Q: What does PBEsol give for La2Ir (P-3m1, trigonal)?
A: The unit cell volume is 99.99 Å³, the number of atoms in the cell is 3 and the volume per atom is 33.33 Å³.

Q: What does SevenNet-0 (machine-learned potential) give for TiSiO4 (Cmcm, orthorhombic)?
A: The volume of the unit cell (Z = 4) is 272.0 Å³.

Task: estimate the r2SCAN result for CoZn2In (P42/mnm, tetragonal).
Answer: cell volume 271.0 Å³, number of atoms in the cell 16 and volume per atom 16.94 Å³

Q: What does SG4 give for SrCu2Ge2 (I4/mmm, tetragonal)?
A: The unit cell volume (10 atoms) is 180.1 Å³ and the volume per atom is 18.01 Å³.

Task: estimate the r2SCAN-L result for Hf4AgCu (P4/mmm, tetragonal).
Answer: cell volume 117.4 Å³, number of formula units Z 1 and volume per atom 19.57 Å³

Q: What does PBEsol give for AgRu (P4/mmm, tetragonal)?
A: The volume of the unit cell (Z = 1) is 29.88 Å³.

Q: What does r2SCAN give for Sr2GaSbS5 (Cmc21)?
A: The unit-cell volume (36 atoms) is 871.6 Å³.

Task: estimate the HSE06 result for Zn2PdO4 (Cmmm, orthorhombic).
Answer: volume of the unit cell 156.5 Å³ and number of atoms in the cell 14

Q: What does PBE give for BaSrTi2O6 (P4/mmm, tetragonal)?
A: The conventional cell volume (10 atoms) is 126.4 Å³.

Q: What does MACE-MPA-0 (machine-learned potential) give for W3Ti2Si4 (C2/m)?
A: The cell volume V (Z = 2) is 260.7 Å³.

Q: What does PBEsol give for RhCoHgAl (F-43m, cubic)?
A: The unit cell volume is 228.3 Å³ and the number of atoms in the cell is 16.

Task: estimate the PBEsol result for CaTiSb2 (R3m, rhombohedral).
Answer: unit cell volume (hexagonal axes, 12 atoms) 306.5 Å³

Q: What does r2SCAN+D3(BJ) give for YScO2 (R-3m, rhombohedral)?
A: The volume of the conventional unit cell (hexagonal axes) is 198.6 Å³ and the number of atoms in the cell is 12.

Task: estimate the r2SCAN result for RbAuH2S2 (Pm).
Answer: unit cell volume 131.8 Å³, number of atoms in the cell 6 and volume per atom 21.97 Å³

Task: estimate the PBEsol result for NaCl-type InSe.
Answer: cell volume V 194.8 Å³ and number of atoms in the cell 8

Q: What does MACE-MPA-0 (machine-learned potential) give for C15 LaIr2?
A: The cell volume V is 465.8 Å³ and the number of formula units Z is 8.